triclinic SrSbF7 [P-1, triclinic] / r2SCAN shifted to the HSE06 gap / refractive index n (λ → ∞) 1.45 / ε_inf 2.09 / real refractive index (589 nm) 1.45 / static electronic birefringence 0.016 / refractive-index anisotropy at 589 nm 0.017 / Abbe no. 89
orthorhombic B2PN [Amm2, orthorhombic] / rVV10 (remark: doubtful: the cell and its end members may not have kept one structure) / mixing energy relative to BN and BP in the Fmm2 structure 397.8 meV per atom
tetragonal CrAlNiO4 [P4_122, tetragonal] / r2SCAN+U / Pugh's ductility index (B/G) 2.14 / longitudinal elastic wave velocity (vl) 8.55 km s⁻¹ / shear sound velocity 4.58 km s⁻¹ / average sound speed v_avg 5.12 km s⁻¹ / Debye characteristic temperature 714 K / minimum lattice thermal conductivity 2.2 W/(m K)
orthorhombic NiLa2Ge [Pnma, orthorhombic] / DFT-r2SCAN / lightness in the CIE L*a*b* color space 76 / CIELAB a* 1 / CIE 1976 b* coordinate 1 / C*ab 2
SrMg2AsP [Cmme], 2 + 2 superlattice / DFT (LDA) (remark: doubtful: it includes the strain energy of another functional's geometry) / formation energy per atom -0.90 eV per atom
dolomite-type barium titanium borate / MPB, on r2SCAN with the gap of HSE06 / shortest wavelength with anomalous dispersion in a waveguide 714 nm
orthorhombic Cu2ZnSnS4 (CZTS) [Pmn2_1, orthorhombic] / DFT-r2SCAN / Fröhlich-model mass m* of valence-band holes 0.83 m0 / Frohlich mass (electron) 0.13 m0
monoclinic Al2Ag2SeS3 [C2, monoclinic] / DFT-r2SCAN / formation energy per atom -0.87 eV per atom
melt-quenched amorphous Si–B–N–H (36 at.% Si, 21 at.% B, 16 at.% N and 27 at.% H, 2.413 g/cc) / r2SCAN+rVV10 (remark: a learned potential made the glass; this method failed its lab check; its conductivities tend to be low) / κAF at 600 K 0.873 W/(m K)
(021)-oriented orthorhombic ordered Ga0.75Al0.25 surface [Cmmm, orthorhombic], Ga3Al termination above Ga3Al / DFT-r2SCAN / vertical relaxation of surface gallium (negative towards the centre of the slab) -0.07 Å / vertical relaxation of surface aluminum (negative towards the centre of the slab) -0.23 Å
cubic Mn23C6 [Fm-3m, cubic], dilute O at the C position (OC) / DFT-r2SCAN / enthalpy of dissolution per solute atom at saturation 2.60 eV / ΔV 10.4 Å³ per solute atom / impurity magnetic moment 0.2 μ_B
MgCdSe2 [P-4m2], -1.5% biaxial strain in the (100) plane / DFT-r2SCAN / atomic volume 27.1 Å3/atom
CsKVS3 [C2/m] / r2SCAN+rVV10 / Pugh's ductility index (B/G) 2.34 / longitudinal elastic wave velocity (vl) 3.41 km s⁻¹ / shear sound velocity 1.78 km s⁻¹ / average sound speed v_avg 1.99 km s⁻¹ / Debye characteristic temperature 191 K / minimum lattice thermal conductivity 0.40 W/(m K)
ZnCoO3 [P-1] / r2SCAN with spin–orbit coupling / Co orbital moment for magnetization along [0.73 1 −0.98] -0.005 μ_B / Co orbital moment for magnetization along [1 −0.45 0.26] 0.041 μ_B
cubic NbTe2 (niobium ditelluride) [Pa-3, cubic] / r2SCAN+D3(BJ) / formation energy per atom -0.13 eV per atom
orthorhombic Ni4V3Si4 [Immm, orthorhombic] / DFT-r2SCAN / logarithmic volume derivative of the magnetic moment 1.99 / B 173 GPa
triclinic Co2AgF6 [P-1, triclinic] / r2SCAN+U / n-type DOS effective mass 6.9 m0 / 300 K effective density of conduction-band states NC 4.5e+20 cm⁻³ / energy distance to the next-lowest conduction band with the same spin orientation 3.37 eV / effective mass of a hole (m*h) 7.1 m0 / density of states effective mass of holes 12 m0 / VB effective density of states at room temperature 1.1e+21 cm⁻³
(100)-oriented tetragonal WU2 surface [I4/mmm, tetragonal], film thickness 6.8 Å / r2SCAN+SOC / computed bandgap energy 0.00 eV
tiemannite (mercury selenide) / HSE06, corrected for spin-orbit coupling / computed bandgap energy 0.00 eV [experiment: band gap 0.0 eV (zero-gap material)]
monoclinic Zr3PTe3 [P2_1/m, monoclinic] / r2SCAN+rVV10 / Zr-4d N(EF) per eV per Zr atom 0.75 / P-3p N(EF) per eV per P atom 0.052 / Te-5s N(EF) per eV per Te atom 0.008 / Te-5p N(EF) per eV per Te atom 0.14
tetragonal Bi4MgLa2 [P-4m2, tetragonal] / r2SCAN+rVV10 / density of electronic states at εF 0.31 per eV per atom
(110)-oriented orthorhombic K2FeSO4F3 surface [Pbcn, orthorhombic], a half-occupied layer of O termination above K / r2SCAN+U / local magnetic moment of the topmost Fe atoms 4.01 μ_B
HfGeTe4 [Cmc21] / r2SCAN+rVV10 and r2SCAN / maximum e33 over all directions 0.36 C m⁻² / maximum longitudinal piezoelectric strain coefficient 8.9 pC/N / max. piezo charge constant d (shear mode) 13.6 pC/N / magnitude of the hydrostatic piezoelectric coefficient dh 7.7 pC/N / maximum longitudinal piezoelectric voltage coefficient g33* 72.8 mV m/N / square of the maximum thickness-mode electromechanical coupling factor 2.3 %
monoclinic LaSbS2Br2 [P2_1/c, monoclinic], Sb monovacancy (VSb), at (0.23, 0.66, 0.95) on a 4e lattice site / r2SCAN+rVV10 with HSE06 band edges / ZPL energy for electron capture by the +1 charge state 1.61 eV / lattice relaxation energy for electron capture by the +1 charge state 1.00 eV / average phonon energy for electron capture in charge state +1 15 meV / Huang–Rhys factor (lower bound) for electron capture in the +1 charge state 65.7 / classical barrier for nonradiative electron capture in the +1 charge state 0.09 eV / emission peak energy for radiative electron capture in charge state +1 0.61 eV
trigonal Zr3Te4S2 [P3m1, trigonal] / HSE06+D3 / formation energy per atom -1.27 eV per atom
orthorhombic SnPdNb6 [Cmmm, orthorhombic] / DFT-r2SCAN / unscreened intraband plasma energy 3.96 eV / lowest bare plasma energy over all polarisations 3.26 eV / position of the lowest plasmon resonance 19.60 eV / plasmonic figure of merit −ε′/ε″ at 633 nm 0.06 / solar absorptivity of the opaque material 37 % / T_lum (film thickness 10 nm) 16 %
trigonal CuLuS2 [P3m1, trigonal] / SevenNet-0+D3(BJ) (machine-learned potential) / minimum optical phonon frequency ω_min at the Γ point (imaginary modes negative) 87.63 cm-1
tetragonal CuAg2GeSe4 [I-4, tetragonal] / DFT-r2SCAN / elastic modulus c11 72.1 GPa / elastic modulus c12 58.4 GPa / elastic modulus c13 53.0 GPa / elastic modulus c33 65.5 GPa / elastic modulus c44 18.3 GPa / elastic modulus c66 23.7 GPa
monoclinic SnRb2AsH [P2_1/m, monoclinic] / r2SCAN+rVV10 / rubidium 4p occupation number per atom 6.0 / barycentre of the filled part of the Rb 4p band referenced to the valence band edge Ev -12.24 eV / tin 5s occupation number per atom 1.5 / barycentre of the filled part of the Sn 5s band referenced to the valence band edge Ev -6.87 eV / tin 5p occupation number per atom 2.6 / arsenic 4s occupation number per atom 1.7
tetragonal ordered Ge0.5Si0.5S2 [I-4, tetragonal], Sb at the Ge position (SbGe) / DD-RSH-CAM / (+/0) thermodynamic transition level above the valence band edge 2.44 eV / (+/0) thermodynamic transition level below the conduction band edge 1.90 eV / (0/−) thermodynamic transition level above the valence band edge 2.63 eV / (0/−) thermodynamic transition level below the conduction band edge 1.70 eV
rhombohedral ScRbC2S6 [R-3, rhombohedral] / DFT-PBEsol / computed bandgap energy 0.96 eV
rhombohedral Sn9In2Ba [R-3m, rhombohedral] / DFT-r2SCAN / density of electronic states at εF 0.51 per eV per atom